Calculated properties

| crystal | symmetry | functional | result |
|---|---|---|---|
| monoclinic Cd2HgTe3 | #9 | HSE06 | unit cell volume (Z = 4) 848.1 Å³ |
| cubic Pt3Au | #221 | r2SCAN | conventional cell volume (Z = 1) 63.16 Å³ |